Calculated properties

## Zr3S3Se2Te (space group P3m1, #156)
r²SCAN+rVV10 results
calculated electronic band gap: 0.00 eV

## SrAg2SiTe4 (space group I222, #23)
TASK results
calculated minimum vertical band gap: 0.333 eV

## zincblende cobalt mononitride
r2SCAN results
electronic DOS in a window of about ±0.2 eV centered on the Fermi energy: 0.720 states/eV per atom
Fermi velocity averaged over the Fermi surface: 4.978 10⁵ m/s

## LaCrTe3 (space group Pnma, #62)
r²SCAN+rVV10 results
elastic constant C11: 85.3 GPa
elastic constant C12: 42.0 GPa
elastic constant C13: 47.2 GPa
elastic constant C22: 107 GPa
elastic constant C23: 37.1 GPa
elastic constant C33: 103 GPa